DFT results

formula & space group & functional & γ_el [mJ/(mol K²)] \\
\hline
monoclinic Co2CuSn4 & C2/m, monoclinic & PBEsol+DMFT & 18.466 \\
tetragonal Ti12CuNi3 & I4/mmm, tetragonal & PBEsol+DMFT & 46.67 \\